DFT results

Compound & Space group & Case & Theory & Remark & Result \\
\hline
YBi2InO6 & P21/c & electrons & r²SCAN + SOC & - & thermoelectric power at 900 K and a carrier density of 1e+18 cm⁻³ -743 μV K⁻¹; thermoelectric power at 900 K and a carrier density of 1e+19 cm⁻³ -545 μV K⁻¹; thermoelectric power at 900 K and a carrier density of 1e+20 cm⁻³ -347 μV K⁻¹; thermoelectric power at 900 K and a carrier density of 1e+21 cm⁻³ -158 μV K⁻¹ \\
AgAlS$_{4}$Si & I$\bar{4}$ & p-type carriers & HSE06 + SOC & - & maximum power factor per unit relaxation time (PF/τ) at room temperature 26 ×10¹⁰ W/(m K² s); maximum power factor per unit relaxation time (PF/τ) at 600 K 40 ×10¹⁰ W/(m K² s); maximum power factor per unit relaxation time (PF/τ) at 900 K 42 ×10¹⁰ W/(m K² s) \\
AgP$_{2}$ & C2/m & - & r2SCAN & - & Fermi-level DOS projected onto Ag 4d orbitals (per eV per Ag atom) 0.014; Fermi-level DOS projected onto P 3p orbitals (per eV per P atom) 0.041 \\
LaPdPt$_{2}$Sn$_{3}$Y$_{2}$ & Amm2 & - & r2SCAN & - & d$_{NN}$(Pd–Sn) 2.76 Å; d$_{NN}$(Pt–Sn) 2.79 Å; d$_{NN}$(Y–Pt) 3.03 Å; d$_{NN}$(La–Pt) 3.10 Å \\
Mg8AuZn2 & C2/m & - & r2SCAN & - & Au 5d orbital occupancy per atom 9.8; gold 5d band centre (filled states only, Fermi level at zero) -5.30 eV; Zn 3d orbital occupancy per atom 10; zinc 3d band centre (filled states only, Fermi level at zero) -7.59 eV \\
As$_{2}$GeNi$_{5}$ & Immm & - & r2SCAN & - & interband contribution to ε$_{2}$ at 0.5 eV 104; interband contribution to ε$_{2}$ at 0.75 eV 53; interband contribution to ε$_{2}$ at 1 eV 36; interband contribution to ε$_{2}$ at 1.25 eV 31; interband contribution to ε$_{2}$ at 1.5 eV 26; interband contribution to ε$_{2}$ at 2 eV 17 \\
AlAsO$_{4}$ & P3$_{1}$21 & Al$_{As}$, under the most favorable growth conditions for the defect & r²SCAN with HSE06 band edges & further charges may be stable & E$_{f}$(q = -1, E$_{F}$ = E$_{VBM}$) 6.60 eV; E$_{f}$(q = -2, E$_{F}$ = E$_{VBM}$) 11.07 eV \\
AlGeO$_{3}$ & P$\bar{3}$1m & - & HSE06 & - & bulk modulus 146 GPa \\
AuEuTe$_{3}$Y & Cmcm & - & r²SCAN+rVV10 & - & energy above hull (E$_{hull}$) 14 meV per atom; cohesive energy per atom 4.37 eV per atom; density ρ 7.72 g/cm^3; formation energy with SOC -1.348 eV per atom \\
stannite Ag$_{2}$S$_{4}$SnZn & - & - & r²SCAN+rVV10 & - & bulk modulus 65 GPa \\
BaF$_{4}$Mg & Cmc2$_{1}$ & - & HSEsol & - & elastic stiffness c33 102 GPa; elastic stiffness c44 25.1 GPa; elastic stiffness c66 32.9 GPa \\
Au$_{3}$CuIn$_{2}$Sn$_{3}$ & P3m1 & - & LDA & doubtful & electronic DOS in a window of about ±0.2 eV centered on the Fermi energy 0.307 states/eV per atom \\
Au$_{3}$Nb$_{12}$Ru & Pmmm & - & r2SCAN & - & ΔE$_{f}$ -0.16 eV per atom \\
Al$_{2}$BiSe$_{4}$ & P4/nnc & electron trapped by its own lattice distortion & r²SCAN+rVV10 & - & stabilisation energy of the self-trapped state 0.25 eV; depth of the level below the bottom of the conduction band 0.93 eV; lattice distortion energy 0.68 eV \\
C$_{2}$Ga$_{2}$Mo$_{3}$Nb & P3m1 & - & r2SCAN & - & d$_{NN}$(Mo–C) 2.11 Å; d$_{NN}$(Nb–C) 2.18 Å; d$_{NN}$(Mo–Ga) 2.73 Å \\
Co$_{8}$Ga & I4/mmm & - & r2SCAN & - & reflectance dip wavelength 420 nm; dip reflectance 52 % \\
Pd5Cd & Cmmm & - & HSE06 & - & ΔE$_{f}$ -0.28 eV per atom \\
PbYGaCl6 & P42nm & - & r²SCAN+rVV10 & - & conduction-band density-of-states effective mass 2.5 m₀; effective conduction band density of states (300 K) 1e+20 cm⁻³; energy separation to the next conduction band 0.00 eV; effective mass (holes) 2.5 m₀; hole density-of-states effective mass 2.5 m₀; N$_{v}$ at room temperature 1e+20 cm⁻³ \\
B$_{4}$Mn$_{2}$W & Immm & - & r²SCAN+DMFT at 600 K with a fixed double counting & - & relative DMFT spectral weight of the magnetic ions at the poorer gap edge (taken as 0 for no gap or a gap set by a wide band) 0.00 % \\
GaInPSb & Pm & - & HSE06 & - & ΔE$_{f}$ -0.25 eV per atom \\
Sr2CaRh3O8 & R3m & - & r2SCAN & - & energy above hull (E$_{hull}$) 128 meV per atom; cohesive energy per atom 5.01 eV per atom; density ρ 5.54 g/cm^3 \\
P$_{12}$Sn$_{3}$Sr$_{14}$ & R3 & - & r2SCAN & - & E$_{g}$ (r2SCAN, no SOC) 1.39 eV \\
Ti8C2N3 & C2/m & +1.5% biaxial strain in the (001) plane & r2SCAN & - & volume 12.1 Å^3/atom \\
Cs$_{3}$KO$_{6}$Te$_{2}$ & P$\bar{3}$m1 & - & r²SCAN+rVV10 & - & conduction-band effective mass parallel to the ab plane 1.1 m₀; effective mass of electrons along the crystallographic c axis 4.2 m₀ \\
BaCu$_{2}$F$_{8}$Rh & C2/m & - & r²SCAN+U & - & g(E$_{F}$) 0.51 per eV per atom \\
AlGa$_{7}$Sb$_{8}$ & F$\bar{4}$3m & - & r²SCAN+rVV10 & - & EFG tensor eigenvalue V$_{zz}$ for Al 0.00 ×10²¹ V/m² \\
AsCdGaS & R3m & at a temperature of 600 K & r2SCAN & - & size of cubic forces relative to harmonic forces in per cent for classical thermal motion 26; Γ$_{4ph}$ as a percentage of Γ$_{total}$ for heat-carrying phonons 26; wave-like tunneling share of κ$_{L}$ in percent 1 \\
C$_{2}$CaCdO$_{6}$ & R$\bar{3}$ & - & HSE06 & - & calculated band gap 5.51 eV \\
Ca$_{2}$CuF$_{2}$O$_{2}$ & I4/mmm & - & r2SCAN & - & electron band mass 0.86 m₀ \\
CdMgTe$_{2}$ & Pmc2$_{1}$ & Tb$_{Cd}$, under the most favorable growth conditions for the defect & r²SCAN+rVV10 with HSE06 band edges & - & defect formation energy at mid-gap 0.96 eV \\
AgNiAlF6 & P-31c & - & r²SCAN+U shifted to the HSE06 gap & - & index of refraction at 589 nm for light polarized perpendicular to the c-axis 1.49; index of refraction for c-polarized light (589 nm) 1.47 \\
Ga$_{2}$Mn$_{6}$Sn$_{4}$Y & P6/mmm & - & r2SCAN & - & average Bader volume of Y 16.0 Å3; average Bader volume of Mn 14.4 Å3; average Bader volume of Ga 20.0 Å3; average Bader volume of Sn 24.6 Å3 \\